Within HSE06, the (110) facet of tetragonal HfZr$_{2}$Ag (space group P4/mmm) (6.7 Å thick film) (remark: doubtful: it includes the strain energy of another functional's geometry) is found to have a surface energy σ of 1.76 J m-2. The (110) facet of tetragonal LaCu$_{16}$Hg$_{7}$AlSi$_{7}$Te$_{32}$ (space group P$\bar{4}$2m) was studied in r²SCAN (remark: may be polar), where its surface energy σ equals 0.36 J m-2. Within HISS, the (101) facet of tetragonal Ta$_{2}$Ge (space group I4/mcm) (8.0 Å thick film) (remark: doubtful: it includes the strain energy of another functional's geometry) is found to have a surface energy σ of 2.43 J m-2. Within r²SCAN, the (11$\bar{2}$) facet of monoclinic Gd$_{4}$Si$_{3}$S$_{12}$ (space group P2$_{1}$/c) (remark: perhaps lowered by a distortion) is found to have a surface energy σ of 0.50 J m-2.